First-principles data

DFT-PBEsol run on alpha-Ta2C (P-3m1), -1.2% biaxial strain in the (0001) plane finished: lowest Γ-point phonon frequency excluding acoustic modes (imaginary reported as negative) = 130.0 cm⁻¹, ρph(300 K) in the ab plane = 15.22 μΩ·cm, ρph(300 K) along c = 12.81 μΩ·cm, electron-phonon coupling strength λ = 0.178, conduction-electron mean free path at room temperature = 18.68 nm; vs observed: unstrained Ta2C (P-3m1): resistivity = 49 μΩ cm (293 K)